Simulation summary

1. V2CrGe (P42/mmc): DFT (r2SCAN) average volume of vanadium atoms by Bader partitioning 11.1 Å³, average volume of chromium atoms by Bader partitioning 12.2 Å³, average volume of germanium atoms by Bader partitioning 17.4 Å³
2. rhombohedral NiCdF<sub>6</sub> (R-3), uniaxial strain ε = -2% along [0001]: HSE06+BSE E<sub>X</sub> (lowest bright state) 3.007 eV